Calculated properties

crystal, symmetry, case, theory, charge-state transition level (0/−1) referenced to the VBM [eV], charge-state transition level (0/−1) under the CBM [eV]
LaZnPO, "P4/nmm, tetragonal", Li_Zn center, DFT-HSE06, 0.02, 1.42